Computed values

Zn$_{5}$CdSe$_{4}$S$_{2}$ (P31m, No. 157) was studied in SevenNet-l3i5 (machine-learned potential), where its unit cell volume (12 atoms) equals 281.5 Å³ and its volume per atom equals 23.46 Å³. tantalum digermanide (P6$_{2}$22, No. 180) was studied in GGA-PBEsol, where its unit cell volume (Z = 3) equals 142.6 Å³. NpHTeI (R3m, No. 160) was studied in r²SCAN+rVV10, where its unit cell volume (hexagonal axes, Z = 3) equals 315.7 Å³. Within r²SCAN, W$_{5}$V$_{3}$ (Im-3m, No. 229) is found to have a unit cell volume (Z = 2) of 237.3 Å³ and a volume per atom of 14.83 Å³.